Simulation summary

intermetallic Na₆Ag₇ (space group R3̄m), compare: mixture by RPBE => volume in RPBE 24.16 Å³ per atom, formation energy in RPBE -0.085 eV per atom